- Ga9Ir2Np3 in Imm2: DFT-r2SCAN largest local moment 3.63 μB, μ_0M 0.00 T, magnitude of the spin polarization at the Fermi level 0.0 %, energy by which FM order is favored over the best competing order -18 meV per magnetic atom
- MnNa2TeO6 in R3: r²SCAN+U (remark: the magnetic order is undecided) largest local moment 2.64 μB, μ_0M 0.29 T, energy by which FM order is favored over the best competing order 0.0 meV per magnetic atom
- NiTiAs2O6 in R3: r²SCAN+rVV10 largest local moment 1.62 μB, μ_0M 0.00 T, energy by which FM order is favored over the best competing order -3 meV per magnetic atom
- VFeO3 in R-3: DFT-r2SCAN largest local moment 3.69 μB, μ_0M 0.70 T, magnitude of the spin polarization at the Fermi level 100 % [lab value: VFeO3 (phase not stated): saturation moment per atom = 0.03 μB (4.2 K, at 11 kG, weak net moment, vibrating coil magnetometer)]
- V2Mg3O5 in C2/m: r²SCAN+U largest local moment 2.19 μB, μ_0M 0.00 T, energy by which FM order is favored over the best competing order -226 meV per magnetic atom
- Os2Mg2Li4O9 in C2/m: DFT-r2SCAN largest local moment 1.11 μB, μ_0M 0.00 T, energy by which FM order is favored over the best competing order -352 meV per magnetic atom